Task: estimate the DD-RSH-CAM result for niobium at the tungsten position in scheelite-type BaWO4 (remark: further charges may be stable).
Answer: (+1/-1) level relative to the valence band maximum 3.07 eV and (+1/-1) level's depth below the conduction band minimum 5.20 eV

Q: What does HSE06 give for P on Ge's site in Ru2Ge3 [Pbcn] (site 8d at 0.07 0.22 0.96)?
A: The (+1/0) level relative to the valence band maximum is 0.87 eV and the (+1/0) level's depth below the conduction band minimum is 0.00 eV.

Task: estimate the PBE0 result for Ba on Hf's site next to Nb on Hf's site in monoclinic HfO2 [P21/c].
Answer: (-1/-2) level relative to the valence band maximum 4.64 eV and (-2/-3) level relative to the valence band maximum 5.45 eV

Task: estimate the DD-RSH-CAM result for a hydrogen interstitial defect in Bi2(SeO3)2(SeO4) [#15].
Answer: (+1/-1) level relative to the valence band maximum 3.57 eV and (+1/-1) level's depth below the conduction band minimum 2.71 eV

Task: estimate the DD-RSH-CAM result for the selenium self-interstitial in Cu3SbSe3 [#62].
Answer: (+1/0) level relative to the valence band maximum 0.43 eV and (+1/0) level's depth below the conduction band minimum 1.15 eV

Q: What does HSE06 give for cobalt at the strontium position in SrSi7P10 [#1]?
A: The (+2/+1) level relative to the valence band maximum is 0.17 eV, the (+2/+1) level's depth below the conduction band minimum is 1.19 eV, the (+1/0) level relative to the valence band maximum is 0.26 eV, the (+1/0) level's depth below the conduction band minimum is 1.10 eV, the (0/-1) level relative to the valence band maximum is 0.78 eV and the (0/-1) level's depth below the conduction band minimum is 0.58 eV.

Task: estimate the r2SCAN with HSE06 band edges result for beryllium at the boron position in Cu2GaBS4 [#82].
Answer: (0/-1) level relative to the valence band maximum 0.09 eV and (0/-1) level's depth below the conduction band minimum 2.99 eV

Task: estimate the r2SCAN with HSE06 band edges result for sulfur at the oxygen position in In3PO4 [#173] (2b site (1/3, 2/3, 0.19)) (remark: further charges may be stable).
Answer: (0/-2) level relative to the valence band maximum 1.08 eV and (0/-2) level's depth below the conduction band minimum 0.10 eV

Q: What does HSE06 give for vanadium at the copper position in CuSi2P3 [#9]?
A: The (+1/0) level relative to the valence band maximum is 0.78 eV and the (+1/0) level's depth below the conduction band minimum is 0.20 eV.

Task: estimate the r2SCAN with HSE06 band edges result for Y on Cu's site in YCuTeS [P21/c] (remark: further charges may be stable).
Answer: (+2/+1) level relative to the valence band maximum 1.10 eV, (+2/+1) level's depth below the conduction band minimum 0.04 eV, (+1/0) level relative to the valence band maximum 1.12 eV and (+1/0) level's depth below the conduction band minimum 0.01 eV

Task: estimate the DD-RSH-CAM result for silicon at the gallium position in Ag2GaAlS4 [#82] (remark: further charges may be stable).
Answer: (+1/-1) level relative to the valence band maximum 3.20 eV and (+1/-1) level's depth below the conduction band minimum 0.13 eV

Q: What does r2SCAN with HSE06 band edges give for N on O's site in ZnSO4 [Pnma] (site 4c at 0.35 0.25 0.45) (remark: By its imaginary polar vibration the perfect crystal would distort at 0 K, and these numbers are for the undistorted form)?
A: The (0/-1) level relative to the valence band maximum is 2.29 eV and the (0/-1) level's depth below the conduction band minimum is 3.95 eV.

Task: estimate the r2SCAN with HSE06 band edges result for the oxygen self-interstitial in K5Na3Mo4O16 [#1].
Answer: (+1/0) level relative to the valence band maximum 1.28 eV, (+1/0) level's depth below the conduction band minimum 4.60 eV, (0/-1) level relative to the valence band maximum 3.45 eV, (0/-1) level's depth below the conduction band minimum 2.43 eV, (-1/-2) level relative to the valence band maximum 3.85 eV and (-1/-2) level's depth below the conduction band minimum 2.02 eV

Task: estimate the HSE06 result for the oxygen self-interstitial in monoclinic Bi4Ti3O12 (remark: further charges may be stable).
Answer: (0/-2) level relative to the valence band maximum 1.99 eV and (0/-2) level's depth below the conduction band minimum 1.84 eV

Task: estimate the HSE06 result for Mg on Al's site in CuAu-ordered GaAlN2 [P-4m2] (remark: further charges may be stable).
Answer: (0/-1) level relative to the valence band maximum 0.51 eV and (0/-1) level's depth below the conduction band minimum 3.65 eV

Q: What does r2SCAN give for F on O's site next to interstitial H in HfSiO4 [I41/amd] (remark: the host may rearrange around F_O–H_i(-2); some electrons of F_O–H_i(-4) may be the host's own)?
A: The (-2/-4) level relative to the valence band maximum is 6.01 eV.

Task: estimate the PBE0 result for Cl on O's site next to N on O's site in monoclinic ZrO2 [P21/c].
Answer: (0/-1) level relative to the valence band maximum 5.36 eV

Task: estimate the r2SCAN with HSE06 band edges result for aluminum at the beryllium position in Zn4BeS5 [#119] (remark: further charges may be stable).
Answer: (+1/-1) level relative to the valence band maximum 3.53 eV and (+1/-1) level's depth below the conduction band minimum 0.23 eV

Task: estimate the r2SCAN with HSE06 band edges result for a vacant indium site in ordered In0.25Ga0.75N [#156] (remark: further charges may be stable).
Answer: (+2/+1) level relative to the valence band maximum 0.48 eV, (+2/+1) level's depth below the conduction band minimum 1.38 eV, (+1/0) level relative to the valence band maximum 1.44 eV and (+1/0) level's depth below the conduction band minimum 0.42 eV

Q: What does DD-RSH-CAM give for a hydrogen interstitial defect in InAsSe3 [#12]?
A: The (+1/-1) level relative to the valence band maximum is 0.91 eV and the (+1/-1) level's depth below the conduction band minimum is 0.30 eV.

Task: estimate the r2SCAN with HSE06 band edges result for lithium at the calcium position in calcio-olivine (Ca2SiO4) (site at 0 0 0, multiplicity 4, Wyckoff letter a) (remark: further charges may be stable).
Answer: (0/-1) level relative to the valence band maximum 1.75 eV and (0/-1) level's depth below the conduction band minimum 4.18 eV

Q: What does r2SCAN with HSE06 band edges give for lithium at the strontium position in Sr2ZnPdO5 [#36] (site at 0 0.1 0, multiplicity 4, Wyckoff letter a)?
A: The (+1/-1) level relative to the valence band maximum is 0.77 eV and the (+1/-1) level's depth below the conduction band minimum is 1.15 eV.

Task: estimate the r2SCAN result for a pair made of fluorine at the oxygen position and scandium at the magnesium position in MgO.
Answer: (+2/+1) level relative to the valence band maximum 4.80 eV and (+1/0) level relative to the valence band maximum 5.52 eV

Q: What does r2SCAN with HSE06 band edges give for a vacant oxygen site in SrLaMgTaO6 [#7] (site at 0.0 0.48 0.79, multiplicity 2, Wyckoff letter a)?
A: The (-1/-2) level relative to the valence band maximum is 5.76 eV.